{"formula": "MnTi3(PO4)6", "sg": "R3", "xc": "r2SCAN+U", "B/G": 1.21, "longitudinal wave speed c_L [km s⁻¹]": 6.07, "speed of sound (transverse waves) [km s⁻¹]": 3.81, "Debye sound velocity v_D [km s⁻¹]": 4.19, "Debye temperature (Θ_D) [K]": 530, "κ_ph,min [W m-1 K-1]": 1.4}
{"formula": "CuK4CsO2S", "sg": "P4/mmm", "case": "fixed RbK4CuO2S cell", "xc": "HSE06", "remark": "without LO-TO splitting", "highest phonon wavenumber at q = 0 (without LO–TO splitting) [cm⁻¹]": 667}
{"formula": "PuCe3Li3S8", "sg": "R-3m", "xc": "r²SCAN", "saturation magnetization [T]": 0.23, "spin polarisation at the Fermi level [%]": 100}
{"formula": "SnIn2GeBr6", "sg": "P4mm", "xc": "r2SCAN+rVV10", "energy separation between the two highest valence bands [eV]": 2.11}
{"formula": "RuCu2Al", "sg": "F-43m", "xc": "TM", "E_form [eV atom⁻¹]": -0.1}
{"formula": "MgAgTe2", "sg": "Amm2", "xc": "r2SCAN+rVV10", "silver 4d occupation number per atom": 9.8, "normalized first moment of the occupied Ag 4d projected density of states about E_F [eV]": -4.31, "tellurium 5s occupation number per atom": 1.9, "normalized first moment of the occupied Te 5s projected density of states about E_F [eV]": -10.91, "tellurium 5p occupation number per atom": 4.9, "normalized first moment of the occupied Te 5p projected density of states about E_F [eV]": -2.33}
{"formula": "Pt(111) on MgGa2O4(001) (spinel structure)", "xc": "r2SCAN+rVV10", "remark": "this method failed a lab check: a work of adhesion's change between two substrates", "separation work [J m-2]": 1.04, "work of adhesion (capped at twice the metal surface energy) [J m-2]": 1.04, "wetting angle θ [°]": 120}
{"formula": "V2Se3", "sg": "P1", "xc": "r2SCAN shifted to the HSE06 gap", "n (λ = 589 nm, E at 13° to b)": 2.81, "refractive index at 589 nm at 10° to the c axis": 2.90, "refractive index at 589 nm in a direction 41° from the a axis": 3.37}
{"formula": "PtS (101)/TaON (100) junction", "xc": "r2SCAN+rVV10 with HSE06 band edges", "band offset VBM(PtS) − VBM(TaON) [eV]": 2.18, "band offset CBM(PtS) − CBM(TaON) [eV]": 0.670}
{"formula": "MoSr3O6", "sg": "Cmc21", "xc": "r2SCAN, of the electrons alone, at long wavelengths", "birefringence": 0.078, "index of refraction (n)": 1.798}
{"formula": "BaGa3Si", "sg": "I4mm", "xc": "PBEsol", "product of resistivity and electron mean free path in the ab plane [10⁻¹⁶ Ω m²]": 17.53, "ρ_0 × λ (∥ c) [10⁻¹⁶ Ω m²]": 87.02, "Poisson's ratio (Voigt–Reuss–Hill average)": 0.218, "v_L (polycrystal) [km s⁻¹]": 4.438, "polycrystalline shear wave velocity [km s⁻¹]": 2.666, "Debye temperature from elastic constants [K]": 316.9}
{"formula": "MnRaCl5", "sg": "Cc", "xc": "r2SCAN+U+rVV10", "main component V_zz of the EFG tensor at Ra [×10²¹ V/m²]": 8.10, "asymmetry parameter of the electric field gradient at Ra": 0.98, "main component V_zz of the EFG tensor at Mn [×10²¹ V/m²]": -0.96, "asymmetry parameter of the electric field gradient at Mn": 0.86, "abs(C_Q) for Mn [MHz]": 7.67, "highest Mn NQR frequency [MHz]": 2.08}
{"formula": "Ni3PdGa3Al", "sg": "R3", "xc": "r²SCAN", "abs(C_Q) for Pd [MHz]": 30.1, "highest Pd NQR frequency [MHz]": 9.03, "main component V_zz of the EFG tensor at Ga [×10²¹ V/m²]": -6.10, "asymmetry parameter of the electric field gradient at Ga": 0.33, "abs(C_Q) for Ga [MHz]": 25.2, "highest Ga NQR frequency [MHz]": 12.8}
{"formula": "Ni2Si (100) on top of ZnAs (100)", "xc": "r2SCAN+rVV10", "remark": "this method failed a lab check: work of separation", "ideal work of separation (W_sep) [J m-2]": 2.36}
{"formula": "Ir4Dy3Ge13", "sg": "Pm-3n", "xc": "r²SCAN", "volume per atom [Å³/atom]": 18}
{"formula": "Ga4Pd3Ba2Ge", "sg": "P-4m2", "xc": "r²SCAN", "main component V_zz of the EFG tensor at Ba [×10²¹ V/m²]": 1.68, "asymmetry parameter of the electric field gradient at Ba": 0.55, "abs(C_Q) for Ba [MHz]": 9.59, "highest Ba NQR frequency [MHz]": 5.03, "main component V_zz of the EFG tensor at Ge [×10²¹ V/m²]": -11.3, "asymmetry parameter of the electric field gradient at Ge": 0.00}
{"formula": "NiSrK2N6O12", "sg": "Fm-3", "case": "V_K^0, supercell size: 44 atoms, reference: pure elements", "xc": "PBEsol", "formation enthalpy [eV]": 3.2}
{"formula": "Rb2S2", "sg": "Immm", "case": "for T = 300 K", "xc": "r2SCAN+rVV10", "median heat-carrier MFP [nm]": 29, "v_median of heat-carrying phonons [km s⁻¹]": 1.8, "thermal-conductivity-weighted median phonon lifetime [ps]": 15}
{"formula": "ZrTaGaC", "sg": "P-3m1", "case": "P-3m1 order with 0% unlike pairs", "xc": "PBEsol", "average DOS within approximately ±0.4 eV of the Fermi level [states/eV per atom]": 0.346}
{"formula": "Chevrel phase Mo6CaS8", "xc": "r²SCAN", "critical temperature T_c (Coulomb pseudopotential μ* = 0.10) [K]": 26, "critical temperature T_c (Coulomb pseudopotential μ* = 0.16) [K]": 21}
{"formula": "orthorhombic Si2N2O", "sg": "Cmc21", "case": "vanadium interstitial migration, charge state +2, unpaired electrons: 3", "xc": "HSE06", "migration barrier along [0 0 1] [eV]": 0.64}
{"formula": "Sc2RuAl3", "sg": "P63/mmc", "case": "(10-10) surface, 9.1 Å film", "xc": "r2SCAN+SOC", "calculated E_g [eV]": 0.0}
{"formula": "InSbSe", "sg": "Pm", "case": "for T = 600 K", "xc": "r2SCAN+rVV10", "median phonon group velocity (heat-carrying modes, κ_max direction) [km s⁻¹]": 1.2, "median relaxation time τ of the heat carriers in the direction of maximum thermal conductivity [ps]": 10}
{"formula": "SnTi4O10", "sg": "P-1", "xc": "r2SCAN shifted to the HSE06 gap", "n (λ = 589 nm, E at 49° to b)": 2.33, "refractive index at 589 nm in a direction 39° from the a axis": 2.37, "refractive index at 589 nm at 19° to the c axis": 2.53}